First-principles data

Crystal; Symmetry; Method; Remark; Net magnetic moment [μB/formula unit]
Nb2Mn2FeAl; Cmcm, #63; MS1; other calculations of this phase find no net moment; 3.63
HfZrSe; P4/nmm, #129; r²SCAN; the magnetic order is undecided; 0.00
GePN3; Cc, #9; HSE06; -; 0.00
RbLaCuSe3; Cmcm, #63; r2SCAN+rVV10; -; 0.00
V3Co4Ga; Fmmm, #69; GAM; another spin order may be lower; 5.95
BiB3O6; C2; r2SCAN+rVV10; -; 0.00
LiSrTiF6; Cc, #9; r2SCAN+U; -; 1.00
Zr6GeN2Te; Pmmn, #59; PBEsol; -; 0.00
LaRh3Be2; P6/mmm, #191; r²SCAN; -; 0.00
IrV2O7; Pnma, #62; r2SCAN+rVV10; -; 0.00
Ga2SiTe; I-42d, #122; r²SCAN; -; 0.00
Cd3NpO6; R-3; r²SCAN; the magnetic order is undecided; 0.00